CaGa2O4 in P21/m, temperature: 300, carriers: electrons, doping: 19; AMSET in r2SCAN with spin-orbit coupling; mobility of electrons at 300 K by AMSET 134 cm²/(V s); Seebeck coefficient with 10¹⁹ electrons per cm³ at 300 K by AMSET -141 μV/K; peak power factor with electrons at 300 K by AMSET 3.4 μW/(cm K²)
CuAuAl2Te4 in I-4, temperature: 300, bands: hse06, carriers: electrons, doping: 19; AMSET without the carriers' screening of phonons (r2SCAN's bands fitted to HSE06's, with spin-orbit coupling); mobility of electrons at 300 K by AMSET 1097 cm²/(V s); mobility of electrons at 300 K by AMSET along the second-best axis 1078 cm²/(V s); share of polar phonons in the pure crystal's scattering of electrons at 300 K 93 %; rate at which polar phonons scatter electrons in the pure crystal at 300 K 9.9 per ps; mobility with 10¹⁹ electrons per cm³ at 300 K by AMSET 346 cm²/(V s); conductivity with 10¹⁹ electrons per cm³ at 300 K by AMSET 555 S/cm
rhombohedral In2S3 in R3m, #160, temperature: 300, bands: hse06, carriers: electrons, doping: 19; AMSET without the carriers' screening of phonons (r2SCAN's bands fitted to HSE06's, with spin-orbit coupling); mobility of electrons at 300 K by AMSET 165 cm²/(V s); mobility of electrons at 300 K by AMSET along the second-best axis 176 cm²/(V s); share of polar phonons in the pure crystal's scattering of electrons at 300 K 86 %; rate at which polar phonons scatter electrons in the pure crystal at 300 K 43.4 per ps; mobility with 10¹⁹ electrons per cm³ at 300 K by AMSET 97 cm²/(V s); conductivity with 10¹⁹ electrons per cm³ at 300 K by AMSET 156 S/cm; vs experiment: In2S3 (I41/amd): electron mobility 17.6 cm²/(V s) (n-type)